DFT results

1. C16H16ClNO3 (P2_1, #4): r2SCAN+rVV10 volume of the unit cell (74 atoms) 699.3 Å³, volume per atom 9.450 Å³
2. Ga4AlAsSb4 (R3m, #160): DFT (PBEsol) conventional cell volume (hexagonal axes) 825.0 Å³, number of formula units Z 3
3. AuCu5Ga2 intermetallic (I4/mmm, #139): PBEsol+D3(BJ) unit cell volume 198.4 Å³, number of formula units Z 2
4. cesium silver platinum fluoride CsAgPtF6 (P312, #149): DFT (PBEsol) unit cell volume (Z = 1) 186.5 Å³
5. Sc3Mn2Ag (P4/mmm): hybrid DFT (HSE06) (remark: doubtful: it relaxed to a cell whose proportions differ from the given one's by over 8%) unit cell volume (Z = 1) 123.6 Å³, volume per atom 20.60 Å³
6. Ni4Sn2As2O13 (Imm2): PBE+U volume of the unit cell 473.8 Å³, number of atoms in the cell 42
7. RuRh4 intermetallic (I4/m, #87): DFT (r2SCAN) unit cell volume 136.7 Å³, number of formula units Z 2
8. Sr3Sn5 intermetallic (Cmcm, #63): DFT (r2SCAN) unit cell volume (32 atoms) 1017 Å³
9. terbium phosphide TbP (I4/mmm, #139): SevenNet-l3i5 (machine-learned potential) unit-cell volume 92.37 Å³, number of formula units Z 2, volume per atom 23.09 Å³
10. potassium copper bismuth iodide K2CuBiI6 (Fm-3m, #225): DFT (PBE) unit-cell volume 1675 Å³, number of formula units Z 4
11. titanium ruthenium iron germanide TiRuFeGe (F-43m, #216): r2SCAN+rVV10 unit-cell volume 204.5 Å³, number of atoms in the cell 16
12. InI (Cmcm): rev-vdW-DF2 unit cell volume (Z = 4) 295.8 Å³, volume per atom 36.97 Å³